Calculated properties

Crystal	Symmetry	Case	Theory	VBM depth below vacuum [eV]
LaSiP3 (010) surface	No. 14	P-terminated, with La beneath, from the bulk band edges	r2SCAN meta-GGA	3.84
SrLuCuSe3 (001) surface	No. 63	terminated by a half-occupied layer of SrCuSe, with Se beneath, from the bulk band edges	HSE06 hybrid DFT	5.24